BaCoO2 (barium cobalt oxide) (P3_121, #152), gap: HSE06, wavelength: 589, thickness: 500 by r2SCAN+U with independent particles and HSE06's gap, at 589 nm -> n at 589 nm (for ħω < direct Eg) 2.03, birefringence at 589 nm (if below the direct band gap) 0.002
barium yttrium oxide (Pnma, #62), gap: HSE06, wavelength: 589, thickness: 500 by r2SCAN with independent particles and HSE06's gap, at 589 nm -> n at 589 nm (for ħω < direct Eg) 1.976, birefringence at 589 nm (if below the direct band gap) 0.025